At the r²SCAN level, Ga7Ge2 (space group C2/m) shows a unit-cell volume (Z = 16) of 2943 Å³.